DFT results

When Hf2CTe (P63/mmc, no. 194) is calculated with r2SCAN, the volume of the conventional unit cell (Z = 2) is 140.5 Å³.

We ran r2SCAN on ZrTa8S (P4/nmm) and found that its volume of the conventional unit cell (Z = 2) is 365.8 Å³ and its volume per atom is 18.29 Å³.

We ran r2SCAN on Cs2LiTlF6 (Fm-3m, no. 225) and found that its volume of the conventional unit cell is 673.2 Å³, its number of formula units Z is 4 and its volume per atom is 16.83 Å³.

When Ca5Ge3H (I4/mcm, no. 140) is calculated with PET-OMat-S (machine-learned potential), the volume of the conventional unit cell (36 atoms) is 877.3 Å³.

We ran GFN1-xTB (tight binding) on B4NPAs2 (R3m, no. 160) and found that its volume of the conventional unit cell (hexagonal axes) is 266.4 Å³ and its number of atoms in the cell is 24.

We ran r2SCAN on GaB2NAs2 (P3m1, no. 156) and found that its volume of the conventional unit cell is 78.78 Å³, its number of atoms in the cell is 6 and its volume per atom is 13.13 Å³.

We ran PET-OMat-S (machine-learned potential) on HfCrN2 (Pmm2) and found that its volume of the conventional unit cell is 39.95 Å³ and its number of formula units Z is 1.

We ran PBEsol on WVO4 (I41md, no. 109) and found that its volume of the conventional unit cell is 247.4 Å³ and its number of atoms in the cell is 24.

We ran r2SCAN on Cu3ZnAsO8 (R3m) and found that its volume of the conventional unit cell (hexagonal axes) is 417.3 Å³ and its number of atoms in the cell is 39.

We ran rev-vdW-DF2 on Al3B3N5Sb (P3m1, no. 156) and found that its volume of the conventional unit cell (Z = 1) is 160.7 Å³.

We ran r2SCAN+rVV10 on Au3In20MoSe32 (Cm, no. 8) and found that its volume of the conventional unit cell is 3130 Å³ and its number of formula units Z is 2.

When SrCu2SnSb2 (P-3m1, no. 164) is calculated with LDA, the volume of the conventional unit cell is 139.5 Å³ and the number of formula units Z is 1.

When InGa3AsSb3 (R3m, no. 160) is calculated with r2SCAN, the volume of the conventional unit cell (hexagonal axes, 24 atoms) is 692.9 Å³.

When SiGe (P-6m2, no. 187) is calculated with OFR2, the volume of the conventional unit cell is 84.28 Å³ and the number of atoms in the cell is 4.

When SnSi3C2Ge2 (P3m1, no. 156) is calculated with PBEsol, the volume of the conventional unit cell is 134.8 Å³, the number of formula units Z is 1 and the volume per atom is 16.86 Å³.

We ran PET-OMat-S (machine-learned potential) on Ba2LaTaO6 (Fm-3m, no. 225) and found that its volume of the conventional unit cell (Z = 4) is 671.9 Å³.